| formula | space group | functional | remark | result | experiment |
|---|---|---|---|---|---|
| InS | P-6m2 | r²SCAN and r²SCAN+rVV10 | - | electronic dielectric constant 6.25; phonon contribution to the static permittivity 2.53; index of refraction 2.50; Δn 0.126; below-bandgap Fresnel reflectance 0.184; electronic polarizability αe 8.00 Å³ per formula unit | - |
| Sr3Si2P4 | C2/c, #15 | r²SCAN and r²SCAN+rVV10 | - | electronic dielectric constant 7.70; phonon contribution to the static permittivity 6.36; index of refraction 2.77; Δn 0.132; below-bandgap Fresnel reflectance 0.221; electronic polarizability αe 36.8 Å³ per formula unit | - |
| zirconium tetrachloride | P2/c, #13 | r²SCAN and r²SCAN+rVV10 | - | electronic dielectric constant 3.27; phonon contribution to the static permittivity 2.66; index of refraction 1.81; Δn 0.116; below-bandgap Fresnel reflectance 0.083; electronic polarizability αe 14.0 Å³ per formula unit | - |
| ZnGe2F6 | C2/c | r²SCAN and r²SCAN+rVV10 | - | electronic dielectric constant 2.39; phonon contribution to the static permittivity 3.68; index of refraction 1.55; Δn 0.052; below-bandgap Fresnel reflectance 0.046; electronic polarizability αe 11.5 Å³ per formula unit | - |
| Rb3FeF6 | Fm-3m, #225 | HSE06 | - | electronic dielectric constant 2.07; index of refraction 1.44; Δn 0.000; below-bandgap Fresnel reflectance 0.032; electronic polarizability αe 11.8 Å³ per formula unit | - |
| Al2SnO5 | Cmcm, #63 | HSE06 | - | electronic dielectric constant 3.16; index of refraction 1.78; Δn 0.088; below-bandgap Fresnel reflectance 0.078; electronic polarizability αe 8.75 Å³ per formula unit | - |
| magnesite (magnesium carbonate) | - | r²SCAN0 | - | electronic dielectric constant 2.56 | - |
| In2SeS2 | P-3m1, #164 | r²SCAN and r²SCAN+rVV10 | has imaginary modes | electronic dielectric constant 7.85; index of refraction 2.80; Δn 0.503; below-bandgap Fresnel reflectance 0.225; electronic polarizability αe 19.6 Å³ per formula unit; highest polar LO phonon frequency 302 1/cm | - |
| Y2MnSnO6 | R3, #146 | HSE06 | - | electronic dielectric constant 3.86; index of refraction 1.96; Δn 0.044; below-bandgap Fresnel reflectance 0.106; electronic polarizability αe 15.3 Å³ per formula unit | - |
| Rb2Zn3O4 | C2/c, #15 | HSE06 | - | electronic dielectric constant 3.32; index of refraction 1.82; Δn 0.034; below-bandgap Fresnel reflectance 0.085; electronic polarizability αe 14.5 Å³ per formula unit | - |
| MgIn2F4 | C2/c, #15 | HSE06 | - | electronic dielectric constant 4.29; index of refraction 2.07; Δn 0.321; below-bandgap Fresnel reflectance 0.122; electronic polarizability αe 14.5 Å³ per formula unit | - |
| diphosphorus triselenide | P2_1/c, #14 | HSE06 | - | electronic dielectric constant 7.16; index of refraction 2.68; Δn 0.675; below-bandgap Fresnel reflectance 0.208; electronic polarizability αe 20.3 Å³ per formula unit | - |
| cubic cadmium sulfide | F-43m, #216 | r2SCAN | - | electronic dielectric constant 5.50; phonon contribution to the static permittivity 3.59; index of refraction 2.34; Δn 0.000; below-bandgap Fresnel reflectance 0.162; electronic polarizability αe 7.27 Å³ per formula unit | electronic permittivity = 5.27 (zincblende), refractive index = 2.5 (hawleyite, at 589 nm); CdS (P63mc): size of the birefringence = 0.03 (single crystal) |
| lead(IV) sulfide | Pa-3, #205 | HSE06 | - | electronic dielectric constant 7.92; index of refraction 2.81; Δn 0.000; below-bandgap Fresnel reflectance 0.226; electronic polarizability αe 13.6 Å³ per formula unit | - |
| LaBi3Ti3O12 | Pc, #7 | r2SCAN | - | electronic dielectric constant 5.99; phonon contribution to the static permittivity 81.2; index of refraction 2.45; Δn 0.088; below-bandgap Fresnel reflectance 0.176; electronic polarizability αe 36.4 Å³ per formula unit | - |
| TiTe3O8 | Ia-3 | HSE06 | - | electronic dielectric constant 4.53; minimum optical phonon frequency at q = 0 9 1/cm; highest optical phonon frequency for q → 0 including the nonanalytic term 893 1/cm | - |